Calculated properties

Lu5Ru2O12 (C2/m, monoclinic) was studied in DFT-r2SCAN, where its energy above the convex hull equals 0.0 meV per atom, its cohesive energy of the solid equals 6.55 eV per atom and its density equals 8.98 g/cm^3.